Computed values

[r2SCAN+rVV10 shifted to the HSE06 gap] lithium ammonium monofluorophosphate (P2₁/c): refractive index at long wavelengths = 1.52, electronic permittivity = 2.32, refractive index at 589 nm = 1.53, birefringence at long wavelengths = 0.028, birefringence at 589 nm = 0.029, Abbe number = 88
[r2SCAN+rVV10 shifted to the HSE06 gap] SrSI (C2/m): refractive index at long wavelengths = 2.00, electronic permittivity = 3.98, refractive index at 589 nm = 2.07, birefringence at long wavelengths = 0.240, birefringence at 589 nm = 0.299, Abbe number = 19